r2SCAN gives Ca2AlTiSi2O9F [P1] a lattice vibrational entropy at 50 K of 10 J/(mol K), a lattice vibrational entropy at 100 K of 46 J/(mol K), a lattice vibrational entropy at 200 K of 149 J/(mol K), a lattice vibrational entropy at 298 K of 243 J/(mol K), a lattice vibrational entropy at 600 K of 467 J/(mol K) and a lattice vibrational entropy at 1000 K of 656 J/(mol K). self-consistent phonons (a learned potential corrected by r²SCAN+rVV10, on DFT's structure as the potential relaxed it when warm) gives In₃NaRb₂Te₆ [Ibam] (temperature: 300) a minimum static SCPH frequency in the supercell at room temperature with a machine-learned potential corrected to r2SCAN of 16 cm⁻¹, a static frequency of the softest cell-doubling mode at room temperature (SCPH, r2SCAN-corrected potential) of 16 cm⁻¹, a lowest static optical phonon frequency at Γ (SCPH, r²SCAN-corrected potential, 300 K) of 29 cm⁻¹, an anharmonicity score σ^A with quantum zero-point fluctuations at room temperature from SCPH using an r2SCAN-corrected machine-learned potential of 0.25, a vibrational free energy at room temperature from SCPH with an r2SCAN-corrected potential of -70.3 meV atom⁻¹ and a S_vib (300 K, SCPH, r2SCAN-corrected MLIP) of 575 J/(mol K). r²SCAN+rVV10 predicts that Zr₄BBr₆ [Pbam] has an energy above the convex hull of 0.0 meV atom⁻¹, an atomisation energy per atom of 5.02 eV atom⁻¹, a density of states at the Fermi level of 0.30 per eV per atom, a γ_band of 7.7 mJ/(mol K²) and a calculated density of 4.92 g/cm³. r2SCAN gives Al₁₀Rh₂Y [Cmcm] an energy above the convex hull of 0.0 meV atom⁻¹, an atomisation energy per atom of 4.53 eV atom⁻¹, a density of states at the Fermi level of 0.29 per eV per atom, a γ_band of 9.0 mJ/(mol K²) and a calculated density of 4.50 g/cm³. r2SCAN gives Al₂CoTa₆ [P-62m] an energy above the convex hull of 62 meV atom⁻¹, an atomisation energy per atom of 6.83 eV atom⁻¹, a density of states at the Fermi level of 0.48 per eV per atom, a γ_band of 10.08 mJ/(mol K²), a calculated density of 13.31 g/cm³ and a SOC-corrected formation energy of -0.216 eV atom⁻¹. r2SCAN gives HfCoRhIn [F-43m] an energy above the convex hull of 0.0 meV atom⁻¹, an atomisation energy per atom of 5.32 eV atom⁻¹, a density of states at the Fermi level of 0.29 per eV per atom, a γ_band of 2.76 mJ/(mol K²), a calculated density of 11.75 g/cm³ and a SOC-corrected formation energy of -0.591 eV atom⁻¹. r2SCAN predicts that Ta3WMn2 [P4/mmm] has an energy above the convex hull of 57 meV atom⁻¹, an atomisation energy per atom of 6.45 eV atom⁻¹, a density of states at the Fermi level of 0.67 per eV per atom, a γ_band of 9.54 mJ/(mol K²), a calculated density of 15.32 g/cm³ and a SOC-corrected formation energy of -0.074 eV atom⁻¹. PBEsol+DMFT predicts that Rh₄AgPt₃ [P2/m] has a Sommerfeld constant of 31.520 mJ/(mol K²). PBEsol+DMFT predicts that PtIr₃Mo₄ [Fmm2] has a Sommerfeld constant of 12.312 mJ/(mol K²). r2SCAN gives Al₃MnZn₂S₈ [R-3m] a molar heat capacity at constant volume at 50 K of 49 J/(mol K), a molar heat capacity at constant volume at 100 K of 150 J/(mol K), a molar heat capacity at constant volume at 200 K of 266 J/(mol K), a molar heat capacity at constant volume at 298 K of 307 J/(mol K), a molar heat capacity at constant volume at 600 K of 337 J/(mol K) and a molar heat capacity at constant volume at 1000 K of 344 J/(mol K). r²SCAN+rVV10 predicts that Bi₆TeO₁₂ [R-3] has a lattice vibrational entropy at 50 K of 61 J/(mol K), a lattice vibrational entropy at 100 K of 167 J/(mol K), a lattice vibrational entropy at 200 K of 359 J/(mol K), a lattice vibrational entropy at 298 K of 505 J/(mol K), a lattice vibrational entropy at 600 K of 804 J/(mol K) and a lattice vibrational entropy at 1000 K of 1039 J/(mol K). r²SCAN, quasi-harmonic to first order, at constant pressure, with the electrons' part, if any gives D023-Ga₃Zr a C_p(300 K) from r2SCAN of 98.0 J/(mol K). PET-MAD, harmonic, at constant volume, on a structure that the potential relaxed and DFT didn't predicts that MoTi₂As₅ [C2/m] has a harmonic heat capacity at 298 K by a learned potential of 186.4 J/(mol K). PBEsol gives MgHfGa2 [P4/mmm] a S(298.15 K) of 135.12 J/(mol K). a learned potential, harmonic, on a structure that the potential relaxed and DFT didn't predicts that LuBaHO₂ [P3₂21] has a MLIP ratio of the top to the bottom of the first phonon gap (1 if gapless) of 1.37, a zero-point vibrational energy (ZPVE) from a machine-learning interatomic potential of 67.9 meV atom⁻¹ and a vibrational contribution to the entropy at T = 298 K (ML potential) of 126.5 J/(mol K). r2SCAN gives Ag₄PdMg₅ [P4/mmm] an energy above the convex hull of 1 meV atom⁻¹, an atomisation energy per atom of 2.73 eV atom⁻¹, a density of states at the Fermi level of 0.30 per eV per atom, a γ_band of 7.2 mJ/(mol K²) and a calculated density of 6.23 g/cm³. r2SCAN predicts that Sc12RuIn3 [P4/mmm] has an energy above the convex hull of 80 meV atom⁻¹, an atomisation energy per atom of 4.17 eV atom⁻¹, a density of states at the Fermi level of 0.80 per eV per atom, a γ_band of 30.2 mJ/(mol K²) and a calculated density of 4.57 g/cm³. r2SCAN gives CuPtRuTa [F-43m] an energy above the convex hull of 72 meV atom⁻¹, an atomisation energy per atom of 6.35 eV atom⁻¹, a density of states at the Fermi level of 0.13 per eV per atom, a γ_band of 1.20 mJ/(mol K²), a calculated density of 15.42 g/cm³ and a SOC-corrected formation energy of -0.391 eV atom⁻¹. r2SCAN predicts that Rh₅RuY₆ [Cmmm] has an energy above the convex hull of 0.0 meV atom⁻¹, an atomisation energy per atom of 5.65 eV atom⁻¹, a density of states at the Fermi level of 0.39 per eV per atom, a γ_band of 11.0 mJ/(mol K²) and a calculated density of 8.01 g/cm³. r2SCAN gives Y2RhIrZn [Imm2] an energy above the convex hull of 0.0 meV atom⁻¹, an atomisation energy per atom of 5.29 eV atom⁻¹, a density of states at the Fermi level of 0.48 per eV per atom, a γ_band of 5.65 mJ/(mol K²), a calculated density of 9.01 g/cm³ and a SOC-corrected formation energy of -0.823 eV atom⁻¹. PBEsol gives Ca2AsI [R-3m] a lowest Γ-point phonon frequency excluding acoustic modes (imaginary reported as negative) of 62.19 cm⁻¹, a mean linear thermal expansivity at room temperature of 19.86 10⁻⁶/K, a CTE perpendicular to c at room temperature of 17.00 10⁻⁶/K, a linear thermal expansion coefficient parallel to the c axis at room temperature of 25.58 10⁻⁶/K, a Grüneisen constant γ at room temperature of 1.499 and an isobaric heat capacity C_p at room temperature of 98.44 J/(mol K). PBEsol+DMFT gives cubic Al₃Ti a Sommerfeld constant of 5.852 mJ/(mol K²). r2SCAN gives Os₇Tm₄Ge₆ [Im-3m] an energy above the convex hull of 8 meV atom⁻¹, a density of states at the Fermi level of 0.87 per eV per atom, a γ_band of 35.0 mJ/(mol K²), a calculated density of 14.34 g/cm³, a total magnetic moment μ_tot excluding 4f electrons of 0.97 μB per formula unit and a SOC-corrected formation energy of -0.522 eV atom⁻¹. PBEsol+DMFT gives CdRh2Zn [Fm-3m] a Sommerfeld constant of 6.368 mJ/(mol K²). PBEsol+DMFT predicts that CuCoTi [Cmcm] has a Sommerfeld constant of 3.780 mJ/(mol K²). r2SCAN predicts that AuRu₂La₆ [C2/m] has an energy above the convex hull of 57 meV atom⁻¹, an atomisation energy per atom of 4.78 eV atom⁻¹, a density of states at the Fermi level of 0.90 per eV per atom, a γ_band of 18.99 mJ/(mol K²), a calculated density of 8.07 g/cm³ and a SOC-corrected formation energy of -0.384 eV atom⁻¹. PBEsol+DMFT predicts that a (0001) film of Rh2Ni3 (about 10 Å thick ({111} on the underlying cubic axes), with Pt for the outermost Ni) has a Sommerfeld constant of 19.230 mJ/(mol K²). r2SCAN gives ZnPd₁₄Rh [Amm2] an energy above the convex hull of 35 meV atom⁻¹, an atomisation energy per atom of 4.08 eV atom⁻¹, a density of states at the Fermi level of 1.08 per eV per atom, a γ_band of 40.6 mJ/(mol K²) and a calculated density of 11.61 g/cm³. r2SCAN predicts that Pt₃In₂ with 2/12 substitution of Pt atoms by Pd and 2/8 substitution of In atoms by Zn has a volumetric change from elements to compound of -1.28 %, a formation energy of -0.536 eV/atom and a formation energy relative to competing phases of 0.048 eV/atom. r2SCAN gives Al₃Sr₃Ge₂ [Cmcm] an energy above the convex hull of 59 meV atom⁻¹, an atomisation energy per atom of 3.47 eV atom⁻¹, a density of states at the Fermi level of 0.33 per eV per atom, a γ_band of 6.16 mJ/(mol K²) and a calculated density of 3.72 g/cm³. r2SCAN predicts that Zr₂GeSiS₂ [P-4m2] has an energy above the convex hull of 3 meV atom⁻¹, an atomisation energy per atom of 5.64 eV atom⁻¹, a density of states at the Fermi level of 0.12 per eV per atom, a γ_band of 1.68 mJ/(mol K²) and a calculated density of 5.51 g/cm³. r2SCAN predicts that Ga₅As₃S₃ [Pmm2] has a molar heat capacity at constant volume at 50 K of 69 J/(mol K), a molar heat capacity at constant volume at 100 K of 150 J/(mol K), a molar heat capacity at constant volume at 200 K of 226 J/(mol K), a molar heat capacity at constant volume at 298 K of 250 J/(mol K), a molar heat capacity at constant volume at 600 K of 268 J/(mol K) and a molar heat capacity at constant volume at 1000 K of 272 J/(mol K).